Simulation summary

| formula | symmetry | system | theory | atomic volume [Å^3/atom] |
|---|---|---|---|---|
| Ba2Sr2Bi2S | I4/mmm | - | r2SCAN+rVV10 | 39.7 |
| Co₂AlSi | Fm3̄m | ε_biax = +1.6% in the (110) plane | vdW-DF2 | 11.9 |